Computed values

Compound	Space group	Method	λ at the reflectance dip [nm]	R at the reflectance dip [%]
IrMnRuTi	F-43m	r2SCAN meta-GGA	650	55
AuGeSr	Pmmm	r2SCAN meta-GGA	420	32
Si5Sr3	P-62m	r2SCAN meta-GGA	660	37
Ga2GeSb	I-42d	r2SCAN+rVV10	630	16
ZrCoZnIn	F-43m	r2SCAN meta-GGA	570	47
B3Ru2Sc	Cmcm	r2SCAN meta-GGA	680	49
C2GaMo4Zn	P-6m2	r2SCAN meta-GGA	550	46
Fe7Zn	Fm-3m	r2SCAN meta-GGA	440	50
InMgSr	Pnma	r2SCAN meta-GGA	460	53
AgCa6Zn5	Cmmm	r2SCAN meta-GGA	610	46
HfBi	Cmcm	r2SCAN meta-GGA	420	46
AsBaSc	P4/nmm	r2SCAN+rVV10	670	23
Fe3V5	P4/mmm	r2SCAN meta-GGA	480	52
ThAm2O6	P-3m1	r2SCAN meta-GGA	690	7
Cu3GaSe4	I-42m	r2SCAN meta-GGA	600	3
Rh2RuSc3	P4/mmm	r2SCAN meta-GGA	480	35
Al3Co2La3	C2/m	r2SCAN meta-GGA	510	51
C2GaGeNb4	P-6m2	r2SCAN meta-GGA	520	46
Ag2Mg3Zn7	R-3m	r2SCAN meta-GGA	620	73
AlCuNiZn	F-43m	r2SCAN meta-GGA	530	26
AgAl3Ba2	Cm	r2SCAN meta-GGA	440	45
EuGa2Al2	I4/mmm	r2SCAN meta-GGA	640	50
SiSn2Zr6	P-62m	r2SCAN meta-GGA	520	38
CaMg6Sr2	P6/mmm	r2SCAN meta-GGA	500	61